| Compound | Symmetry | System | Theory | Remark | Formation energy from the elements [eV atom⁻¹] | experiment |
|---|---|---|---|---|---|---|
| Bi₄Ni₄Hf₃ | #121 | - | DFT-r2SCAN | - | -0.36 | - |
| L12 IrMn₃ | - | - | HSE06, corrected for spin-orbit coupling | - | -0.32 | - |
| MnTiSe₄ | #10 | - | r²SCAN+rVV10 | - | -0.97 | - |
| BiZn₄Mg | #216 | - | DFT-r2SCAN | - | 0.08 | - |
| Mo₂WTiSi₂Ge₆ | #44 | - | DFT (LDA) | doubtful: it includes the strain energy of another functional's geometry | -0.29 | - |
| CdAg₂GeS₄ | #31 | - | r²SCAN+rVV10 | - | -0.43 | - |
| trimanganese silicide | #225 | - | DFT-r2SCAN | - | -0.20 | formation enthalpy = -137 kJ/mol (298 K) |
| CdₓAg₁₋ₓS (x = 0.938) | #186 | randomly mixed alloy | r²SCAN+rVV10 | - | -0.71 | - |